Within r²SCAN, ordered InP0.375As0.625 [P2] is found to have a unit cell volume (16 atoms) of 438.7 Å³ and a volume per atom of 27.42 Å³.
Within r²SCAN, La2NiAlI [P-6m2] is found to have a unit cell volume (5 atoms) of 142.6 Å³.
MnMg2S3 [I-4m2] was studied in MACE-MPA-0 (machine-learned potential), where its conventional cell volume equals 273.2 Å³ and its number of atoms in the cell equals 12.
Within r²SCAN, Sr3Ce2O6 (strontium cerium oxide) [C2/m] is found to have a cell volume V of 400.0 Å³ and a number of formula units Z of 2.